Simulation summary

Q: What does r²SCAN+U give for LaCrMoO6 (C2/m)?
A: The net moment is 0.0 μB per atom.

Task: estimate the DFT-r2SCAN result for Ni3 Si10 Tb2 (Cmmm) (remark: 4f moments left out).
Answer: net moment 0.0 μB per atom

Q: What does r²SCAN+rVV10 give for Zr5BSb3 (P63/mcm)?
A: The net moment is 0.0 μB per atom.

Task: estimate the DFT-r2SCAN result for Li2 Mg1 S4 Sn1 (Pna21).
Answer: net moment 0.0 μB per atom

Q: What does DFT-r2SCAN give for Ga3 Ge2 Pt1 Sc3 (P-62m)?
A: The net moment is 0.0 μB per atom.

Q: What does DFT-r2SCAN give for Br2 Cu2 La2 Na1 (P-6m2)?
A: The net moment is 0.0 μB per atom.

Q: What does r²SCAN+U give for Ba2 Co1 O6 Ta1 (P4/mbm)?
A: The net moment is 0.0 μB per atom.

Q: What does DFT-PBE give for Fe1 Mn3 (P-3m1)?
A: The net moment is 0.0 μB per atom.

Q: What does DFT-r2SCAN give for O7 Ti5 (C2/m)?
A: The net moment is 0.0 μB per atom.

Q: What does DFT-r2SCAN give for Br4 Li7 N1 (Imm2)?
A: The net moment is 0.0 μB per atom.

Q: What does r²SCAN+rVV10 give for Br3 K1 V1 (P63/mmc)?
A: The net moment is 0.0 μB per atom.

Q: What does DFT-r2SCAN give for La1 O4 Os1 (C2/c)?
A: The net moment is 0.0 μB per atom.

Q: What does DFT-PBEsol give for Ni15 P6 Rh5 Sc3 (R3m)?
A: The net moment is 0.0 μB per atom.

Task: estimate the DFT-PBE result for rock-salt boron monophosphide.
Answer: net moment 0.0 μB per atom

Q: What does DFT-r2SCAN give for Fe3 Li3 Mn2 O8 (P1)?
A: The net moment is 0.3 μB per atom.

Q: What does DFT-r2SCAN give for LuZnSi (P63/mmc)?
A: The net moment is 0.0 μB per atom.

Task: estimate the DFT-r2SCAN result for O5 Po2 Rb2 (Pba2).
Answer: net moment 0.0 μB per atom

Task: estimate the r²SCAN+U result for K1 O6 Te1 V1 (P21/m).
Answer: net moment 0.0 μB per atom

Task: estimate the DFT-PBE result for B1 Cr1 Fe1 (Ima2).
Answer: net moment 0.0 μB per atom

Task: estimate the DFT-r2SCAN result for Ni2O2F (P-1).
Answer: net moment 0.0 μB per atom

Task: estimate the DFT-PBE result for Ba1 Br2 Cl1 Cs1 (Pnma).
Answer: net moment 0.0 μB per atom

Q: What does DFT-r2SCAN give for C1 Cd1 F1 K1 O3 (P-6c2)?
A: The net moment is 0.0 μB per atom.

Q: What does r²SCAN+rVV10 give for Be1 F4 Ge1 (P21/m)?
A: The net moment is 0.0 μB per atom.

Task: estimate the DFT-HSE06 result for Cu3 Ga3 S2 Se4 (C2).
Answer: net moment 0.0 μB per atom